HSE06 predicts that Cu4 Sb1 in I4/m has a computed E_g of 0.00 eV. HSE06 predicts that Au1 Mg6 Zn1 in I4/mmm has a computed E_g of 0.00 eV.